First-principles data

compound  symmetry  functional  result
Na1.5Li1.5FeF6 fluoride garnet  -  r2SCAN+U  splitting between the top valence band and the next same-spin band 0.00 eV
Sr2Cr2O7  C2/m  r2SCAN+U  splitting between the top valence band and the next same-spin band 0.01 eV
VAgF5  No. 15  r2SCAN+U  splitting between the top valence band and the next same-spin band 0.18 eV
Rb2U3PuO12  R-3m  r2SCAN meta-GGA  splitting between the top valence band and the next same-spin band 0.22 eV; ΔE to VB top of opposite spin 1.16 eV